## Ag2CdSiS4 in Pmn21, Cd on Ag's site
HSE results
transition level above valence band (+1/0): 2.16 eV
transition level below conduction band (+1/0): 0.04 eV

## Sb4Se3S3 in Pmc21, Te on Sb's site, site 2b at 0.5 0.21 0.62
r²SCAN+rVV10 with HSE06 band edges results
transition level above valence band (+1/-1): 1.06 eV
transition level below conduction band (+1/-1): 0.44 eV

## AlIrFeTi in F-43m, aluminum-site silicon
HSE results
transition level above valence band (+1/0): 0.76 eV
transition level below conduction band (+1/0): 0.86 eV

## cubic CdTe, missing tellurium atom adjacent to cadmium-site gallium
r²SCAN results
transition level above valence band (+3/+1): 0.19 eV
transition level above valence band (+1/-1): 1.05 eV

## Bi2Ca2Se5 in P-3m1, bismuth antisite on the calcium site
DD-RSH-CAM results
remark: further charges may be stable
transition level above valence band (+1/0): 1.53 eV
transition level below conduction band (+1/0): 0.00 eV

## Sr3GeO5 in P4/ncc, missing oxygen atom, site 4c at 0.25 0.25 0.29
HSE results
remark: further charges may be stable
transition level above valence band (+2/+1): 2.88 eV
transition level below conduction band (+2/+1): 1.74 eV
transition level above valence band (+1/0): 4.00 eV
transition level below conduction band (+1/0): 0.62 eV

## BeZnGe2N4 in I-4, zinc-site lithium
r²SCAN with HSE06 band edges results
remark: further charges may be stable
transition level above valence band (0/-1): 0.63 eV
transition level below conduction band (0/-1): 3.20 eV

## wurtzite AlSb in P63mc, hydrogen interstitial defect
HSE results
transition level above valence band (+1/-1): 0.55 eV
transition level below conduction band (+1/-1): 1.09 eV